| formula | space group | case | method | result |
|---|---|---|---|---|
| rocksalt lead monoselenide | Fm-3m | -1.6% (001) biaxial strain | GFN1-xTB (tight binding) | energy relative to the unstrained structure 12.50 meV/atom; mean in-plane stress (negative in compression) -5.021 GPa |
| CsRb2TaTe5 | P21 | - | r2SCAN+rVV10 | enthalpy of formation -0.87 eV/atom |
| monoclinic FeCaLiN2 | C2/m | - | r2SCAN, averaged at 300 K | average hole effective mass 2.74 m0 |
| triclinic CrBaK2Cl6 | P-1 | - | r2SCAN+rVV10 | E_hull (compound itself excluded from the hull) 39 meV/atom |
| fcc zirconium | - | - | GGA-PBE | DOS near E_F (about ±0.2 eV) 1.519 states/eV per atom; average v_F 4.779 10⁵ m/s; directionally averaged bare plasma frequency 6.569 eV; bulk resistivity × MFP, directional mean 5.901 10⁻¹⁶ Ω m²; E − E_hcp 39.45 meV/atom |
| monoclinic PdPt5Si3 | C2 | (1 0 0) surface plane, d_slab = 12.3 Å | PET-OMat-S (machine-learned potential) | surface formation energy 1.27 J m-2 |
| rhombohedral YLiSe2 | R-3m | - | r2SCAN+rVV10 | calculated minimum vertical band gap 3.099 eV |
| tetragonal Nb4CN3 | P4/mmm | - | PET-OMAD-S (machine-learned potential) | isotropic shear modulus μ (Hill approximation) 150.2 GPa; polycrystalline Young's modulus (Hill) 387.1 GPa; elastic stiffness coefficient c11 497.3 GPa; elastic stiffness coefficient c12 286.0 GPa; elastic stiffness coefficient c13 140.7 GPa; elastic stiffness coefficient c33 616.8 GPa |
| monoclinic CuTl3BrCl4 | C2/c | - | r2SCAN+rVV10 | mass per unit volume 6.10 g/cc; cohesive energy of the solid 2.98 eV/atom |
| monoclinic Ni2LiF6 | C2 | - | r2SCAN+U | mass per unit volume 4.07 g/cc |
| LuIrBe | I41md | - | r²SCAN | mean atomic volume 16.7 Å³ per atom |
| orthorhombic Ag2SrGeSe4 | I222 | - | r²SCAN | mass per unit volume 5.57 g/cc; E_hull (compound itself excluded from the hull) -8 meV/atom; cohesive energy of the solid 3.49 eV/atom |